r²SCAN predicts that C3 Nd2 O9 (I2₁3, No. 199) (remark: 4f levels left out) has a hull distance of 0.0 meV atom⁻¹ and a ρ of 3.76 g/cc.